Cr2Al4O9 (0001) (P-3c1), outermost layer Cr, subsurface 3 O, from the bulk band edges / r²SCAN+U / E_vac − E_CBM 1.01 eV
Al4BaS7 (1 1 0) (Pmn2_1), outermost layer S, subsurface Ba, from the bulk band edges / HSE06 / E_vac − E_CBM 2.59 eV
Sc3SbO7 (1 1 0) (C222_1), outermost layer a half layer of O, subsurface O, O, 2 Sc, 2 Sc, O, O, 2 O and 2 O, from the bulk band edges / HSE06 / E_vac − E_CBM 2.68 eV
Ta2AgF12 (1 0 1) (P-1), outermost layer 2 F, subsurface F, from the bulk band edges / HSE06 / E_vac − E_CBM 7.51 eV
ZrBa6S8 (2 1 0) (Fm-3m), outermost layer Ba2S2 (out of Ba4S2), subsurface S, from the bulk band edges / r²SCAN+rVV10 / E_vac − E_CBM 2.42 eV
BeZn3Se4 (1 1 0) (I-42m), outermost layer ZnBeSe2, subsurface Se, from the bulk band edges / HSE06 / E_vac − E_CBM 3.40 eV
SrNiRuO6 (C2), (021) surface, ending in O over O and Ni, from the bulk band edges / r²SCAN+U / E_vac − E_CBM 5.79 eV
δ-yttrium sulfide (1 0 -2), outermost layer S, subsurface S and 2 S, from the bulk band edges / HSE06 / E_vac − E_CBM 4.44 eV
YAlO3 (Pnma), (001) surface, 7.7 Å film / HSE06 / E_vac − E_CBM 2.28 eV
Ag3InAl2Se6 (I-4), (103) surface, ending in 2 Se over Se and 3 Al, from the bulk band edges / HSE06 / E_vac − E_CBM 4.51 eV
GaAgTeSe (1 1 0) (I2_12_12_1), outermost layer AgGaTe2, subsurface Se, from the bulk band edges / r²SCAN+rVV10 / E_vac − E_CBM 4.57 eV
BiIn2S4 (P4/nnc), (100) surface, ending in 2 S over BiIn2, from the bulk band edges / r²SCAN+rVV10 / E_vac − E_CBM 4.22 eV